Simulation summary

CaF2 [Pnma] / r²SCAN+rVV10 / total spin moment per formula unit 0.00 μB
CoPdNi [P3m1, #156] / r²SCAN (remark: another spin order may be lower) / total spin moment per formula unit 2.98 μB
FeNbO2F4 [Cmmm, #65] / r²SCAN+U+rVV10 / total spin moment per formula unit 0.00 μB
NaAlS2 [Pna21, #33] / r²SCANh / total spin moment per formula unit 0.00 μB
Ti5MoSn3 [P63/mcm] / r²SCAN / total spin moment per formula unit 0.00 μB
VPt2SSe5 [P3m1, #156] / rVV10 (remark: another spin order may be lower) / total spin moment per formula unit 1.25 μB
CaFeIrGe2 [C2, #5] / GGA-PBEsol (remark: doubtful: it relaxed to a cell whose proportions differ from the given one's by over 8%; another spin order may be lower) / total spin moment per formula unit 0.65 μB
BiCuOI2 [P4/nmm, #129] / HSE06+D3 / total spin moment per formula unit 0.00 μB
Ti2MnIr2CoAl2 [P-4m2] / r²SCAN (remark: doubtful) / total spin moment per formula unit 0.00 μB
RhNi3Cu4 [I4/mmm] / r²SCAN (remark: another spin order may be lower) / total spin moment per formula unit 2.15 μB
CaTi2Ga4 [I4/mmm, #139] / r²SCAN (remark: the magnetic order is undecided) / total spin moment per formula unit 2.51 μB
ZrNF [P21/c] / HSE / total spin moment per formula unit 0.00 μB
Rb3SiO3(NH2) [P-1, #2] / r²SCAN / total spin moment per formula unit 0.00 μB
L10 NiPt [P4/mmm, #123] / WC / total spin moment per formula unit 0.85 μB
Al2Cr4S7 [P1, #1] / r²SCAN / total spin moment per formula unit 0.00 μB
LaNb4O6 [P4/mmm, #123] / r²SCAN / total spin moment per formula unit 0.00 μB
Tl3SF [Pnma] / r²SCAN+rVV10 / total spin moment per formula unit 0.00 μB
TiPdIn [Cmcm, #63] / AM05 / total spin moment per formula unit 0.46 μB
CsBa2Br5 [Cmcm] / HSE / total spin moment per formula unit 0.00 μB
CuSnF6 [P-31c, #163] / mBEEF (remark: another spin order may be lower) / total spin moment per formula unit 1.00 μB
InGaI2 [Amm2, #38] / r²SCAN+rVV10 / total spin moment per formula unit 0.00 μB
W3ReS5Se3 [P3m1] / HSE (remark: another spin order may be lower) / total spin moment per formula unit 0.75 μB
Cs2KNiF6 [Fm-3m] / r²SCAN (remark: doubtful: the run may have ended in a false, metastable or unconverged electronic or spin state) / total spin moment per formula unit 3.00 μB
AgZnSb [P-43m, #215] / r²SCAN / total spin moment per formula unit 0.00 μB